r²SCAN with spin–orbit coupling predicts that hexagonal ZnKAs (P6_3/mmc, #194) (remark: The undoped crystal's own electrons and holes change the coefficient by 10 μV/K or more up to 10¹⁸ per cm³ at 900 K, and the second set's often at heavier doping and lower temperature too. Those values hang on the gap, and on giving electrons and holes the same relaxation time. r2SCAN usually makes a gap too narrow. HSE06 gives these bands a gap of 1.15 eV) has an intrinsic thermopower at 600 K with a scattering rate proportional to the density of states of -689 uV/K and an intrinsic thermopower at 900 K with a scattering rate proportional to the density of states of -469 uV/K.
DFT (r2SCAN) predicts that orthorhombic VNb3Ta2Ge4 (Amm2, #38) has a calculated density of 10.07 g/cc, a mean nearest-neighbour (NN) spacing of 2.580 angstrom, a unit cell dimension a of 3.493 angstrom, a b-axis lattice constant of 9.695 angstrom, a c-axis length of 9.562 angstrom and a mean bond length at the Nb site for 6-fold coordination of 2.687 angstrom.
DFT (r2SCAN) gives rhombohedral AgLaO2 (R-3m, #166) a Fröhlich polaron constant α of conduction electrons of 2.08, an electron polaron binding energy E_p of 103 meV, a polaron-renormalized electron effective mass of 1.2 m_e and an averaged LO-phonon energy E_LO of 48 meV.
PBEsol+DMFT at 600 K, paramagnetic gives orthorhombic Nb4O5 (Cmmm, #65) (double counting: following, bands: pbesol, kelvin: 600) a DMFT gap in the paramagnetic phase of 0.0 eV, a DFT+DMFT mass enhancement factor of 1.13, a DMFT Sommerfeld coefficient per mole of formula units of 6.3 mJ/(mol K²), a long-lived local magnetic moment (DMFT) of 0.08 Bohr magnetons and an instantaneous local moment (DFT+DMFT) of 1.548 Bohr magnetons.
r²SCAN+rVV10 predicts that hexagonal Rh6LaSb4 (P-6m2, #187) has a bulk modulus K of 170 GPa.
DFT (r2SCAN) gives a (100) slab of Heusler Pd2YSb (outermost layer a half-occupied layer of Pd, subsurface YSb) a mean in-plane tensile surface stress of 0.7 N/m.
r²SCAN+U predicts that Cu2Sc2Ge4O13 (P21/m) has an average Bader charge of Cu of 1.26 e, an average Bader charge of Sc of 2.16 e, an average Bader charge of Ge of 2.50 e and an average Bader charge of O of -1.30 e.
r²SCAN+rVV10 predicts that the NaCl-type KI(100)/tetragonal BaTe3(001) interface has an interface separation energy of 0.17 J/m^2, a minimum distance across the interface d_min of 3.51 angstrom and an interfacial dipole energy of -0.35 eV.
r²SCAN+rVV10 predicts that monoclinic La4GeAsS2 (P2/m, #10) has a real dielectric function ε_1(633 nm) of 5.1 and an absorptive part ε_2 of the complex permittivity for 633 nm light of 6.1.
DFT (r2SCAN) predicts that orthorhombic VCu3Se2S2 (Cmm2, #35) has a C11 of 83.1 GPa, a C12 of 33.1 GPa, a C13 of 19.9 GPa, a C22 of 74.1 GPa, a C23 of 20.0 GPa and a C33 of 88.5 GPa.
DFT (r2SCAN) predicts that tetragonal Al2CoFe (P4/mmm, #123) has a ρλ along the worst axis of 28.7 ×10⁻¹⁶ Ω m².
r²SCAN+rVV10 gives Y2Te2S (Ibam) (at 300 K) a median mean free path Λ of thermal energy carriers of 9.4 nm, a median group velocity of heat-carrying phonons of 1.8 km/s and a median relaxation time of heat-carrying phonons of 5.2 ps.